{"formula": "Ce4La2O11", "sg": "P21/c, monoclinic", "xc": "DFT-r2SCAN", "net magnetic moment [μB per atom]": 0.0}
{"formula": "PdTlF6", "sg": "P-1, triclinic", "xc": "DFT-r2SCAN", "net magnetic moment [μB per atom]": 0.0}